Simulation summary

Nd(NO3)(SO4)·3H2O (space group P21/m) | r²SCAN+rVV10 | main component V_zz of the EFG tensor at N: -0.57 ×10²¹ V/m² | N-site field-gradient asymmetry parameter: 0.32 | magnitude of C_Q(N): 0.280 MHz | maximum nitrogen nuclear quadrupole resonance (NQR) frequency: 0.233 MHz | main component V_zz of the EFG tensor at S: 0.70 ×10²¹ V/m² | S-site field-gradient asymmetry parameter: 0.27
monoclinic LaP₂ (space group Cc) | r2SCAN | electron effective mass: 0.64 mₑ
orthorhombic RhNb₂Ti₃ (space group Cmmm) | r2SCAN | DOS at E_F: 1.05 per eV per atom
rhombohedral RbZn₂BO₃Br₂ (space group R32), evaluated at temperature T = 300 K | r2SCAN | heat capacity at constant volume (C_v): 1.38 MJ/(m³ K)